r2SCAN run on Cs2Sn(IO3)6 (space group R-3), at 300 K finished: lattice thermal conductivity = 1.0 W/(m K), isotopically pure lattice thermal conductivity = 1.0 W/(m K), κ_lat (grain size 100 nm) = 0.88 W/(m K), lattice thermal diffusivity = 0.55 mm²/s, constant-volume heat capacity = 1.87 MJ/(m³ K), heat-capacity-weighted anharmonic linewidth-to-frequency ratio in percent = 3.3
r2SCAN run on intermetallic SrZn (space group Pm-3m) finished: average Sr Bader charge = 1.23 e, average Zn Bader charge = -1.23 e